Computed values

V<sub>3</sub>Mo<sub>2</sub>Cr<sub>2</sub> (C2/m) by r²SCAN → plasma frequency ω<sub>p</sub> 4.81 eV, Fermi velocity v<sub>F</sub> (rms) 4.17 ×10⁵ m/s, bulk resistivity × electron mean free path 9.76 ×10⁻¹⁶ Ω m², lowest free-carrier plasma energy 3.84 eV, ħω_p (max) 5.81 eV, resistivity–mean free path product along the best axis 6.82 ×10⁻¹⁶ Ω m²
RbTlMnSe<sub>2</sub> (C2/m) by r2SCAN+rVV10 → energy above the convex hull 40 meV atom⁻¹, cohesive energy (E<sub>coh</sub>) 3.36 eV per atom, theoretical density 5.34 g/cm^3, ΔE<sub>f</sub> with SOC -0.931 eV per atom
RbFe2PdCl8 (C2/m) by r2SCAN+U+rVV10 → Rb 4p orbital occupancy per atom 6.0, normalized first moment of the occupied Rb 4p projected density of states about the VBM -10.37 eV, Fe 3d orbital occupancy per atom 5.9, normalized first moment of the occupied Fe 3d projected density of states about the VBM -6.66 eV, Pd 4d orbital occupancy per atom 9.0, normalized first moment of the occupied Pd 4d projected density of states about the VBM -1.44 eV
cubic MgAl<sub>2</sub>O<sub>4</sub>(100) on top of cubic BaO(100) by r2SCAN+rVV10 → shortest interfacial contact distance 1.79 angstrom